DFT results

We ran r²SCAN on SrCu (P6_3/mmc, no. 194) and found that its cell volume is 249.6 Å³ and its number of atoms in the cell is 8.

We ran r2SCAN+rVV10 on LiTl2IrCl6 (P-3m1, no. 164) and found that its unit cell volume is 238.2 Å³, its number of formula units Z is 1 and its volume per atom is 23.82 Å³.

We ran r²SCAN on MgSnS2 (P3m1, no. 156) and found that its unit cell volume is 99.23 Å³, its number of formula units Z is 1 and its volume per atom is 24.81 Å³.

We ran PET-MAD-S 1.6+D3(BJ) (machine-learned potential) on MgBr2 (R-3m) and found that its cell volume V (hexagonal axes, 9 atoms) is 238.3 Å³.

We ran GFN1-xTB (tight binding) on WTiS4 (Imma, no. 74) and found that its volume of the unit cell is 412.8 Å³ and its number of atoms in the cell is 24.

When Au6Pd (P4/mmm) is calculated with SOGGA, the unit cell volume is 123.6 Å³, the number of formula units Z is 1 and the volume per atom is 17.66 Å³.

When Ba2ZnWO6 (P63mc) is calculated with r²SCAN, the unit-cell volume (20 atoms) is 280.0 Å³.

When B3Al3N4P2 (Cm, no. 8) is calculated with GGA-PBEsol, the cell volume V is 256.4 Å³, the number of formula units Z is 2 and the volume per atom is 10.68 Å³.

When V2CO (R3m, no. 160) is calculated with OFR2, the unit cell volume (hexagonal axes, Z = 3) is 107.8 Å³.

We ran GGA-PBE on Al12P10SbAs (Amm2, no. 38) and found that its cell volume V is 1043 Å³ and its number of atoms in the cell is 48.

When GeSi4C4Sn (P3m1) is calculated with r2SCAN-L, the volume of the unit cell is 132.4 Å³ and the number of atoms in the cell is 10.

When LiSm2YTe5 (C2/m) is calculated with r²SCAN, the conventional cell volume is 3607 Å³ and the number of formula units Z is 12.

We ran MACE-MPA-0 (machine-learned potential) on YGaO3 (C2/m) and found that its conventional cell volume is 260.0 Å³, its number of atoms in the cell is 20 and its volume per atom is 13.00 Å³.

We ran PBE+D3(BJ) on alpha-lithium oxide and found that its unit cell volume is 92.68 Å³ and its number of atoms in the cell is 12.

We ran r2SCAN+rVV10 on Rb3K11Br14 (Imm2, no. 44) and found that its unit-cell volume is 2172 Å³ and its number of atoms in the cell is 56.

We ran r²SCAN on CdZn3SeTe3 (Amm2, no. 38) and found that its volume of the conventional unit cell is 457.9 Å³ and its number of formula units Z is 2.

When HgSb2O6 (P-31m, no. 162) is calculated with r²SCAN, the conventional cell volume (Z = 1) is 119.9 Å³.

When ordered BiTe0.5Se0.5 (P3m1, no. 156) is calculated with PBE+D3(BJ), the unit cell volume (12 atoms) is 374.5 Å³.

We ran PBEsol+U on NiPdAg2O4 (P2/m) and found that its unit cell volume is 97.81 Å³ and its number of atoms in the cell is 8.

When Hf4Pd2Ag5Au (I4mm) is calculated with MACE-MPA-0 (machine-learned potential), the cell volume (24 atoms) is 439.4 Å³.

When Nb2Br7F3 (C2, no. 5) is calculated with vdW-DF-cx, the unit-cell volume is 1399 Å³ and the number of atoms in the cell is 48.

When KNd(SO4)2 (P-1) is calculated with r²SCAN, the conventional cell volume (24 atoms) is 317.8 Å³.

When Mo4C2SiGe (P-6m2) is calculated with DFT-LDA, the cell volume V (8 atoms) is 101.2 Å³.

When Sn3Pb2SeTe4 (C2/m) is calculated with r²SCAN, the cell volume V is 644.9 Å³ and the number of formula units Z is 2.